First-principles data

crystal	space group	functional	result
Rh15Te16	P2/m	r²SCAN	unit cell volume (31 atoms) 636.7 Å³
orthorhombic Gd-Ir-Bi compound GdIrBi	No. 62	r²SCAN	volume of the conventional unit cell (12 atoms) 275.0 Å³
Cd2UWO8	Cmmm	r²SCAN	unit-cell volume 324.2 Å³; number of formula units Z 2
rhombohedral InGaSe2 (indium gallium selenide)	No. 160	r²SCAN+rVV10	unit cell volume (hexagonal axes) 322.0 Å³; number of formula units Z 3